Calculated properties

We ran G0W0@r2SCAN on trigonal SrFeIrO<sub>6</sub> (P312) (start: r²SCAN) and found that its splitting of the conduction edge between the spins by G0W0 from r2SCAN is 0.00 eV and its splitting of the valence edge between the spins by G0W0 from r2SCAN is 0.00 eV.

When orthorhombic MgCrVO<sub>4</sub> (Imma) (start: r²SCAN) is calculated with G0W0@r2SCAN, the splitting of the conduction edge between the spins by G0W0 from r2SCAN is 1.00 eV and the splitting of the valence edge between the spins by G0W0 from r2SCAN is 1.03 eV.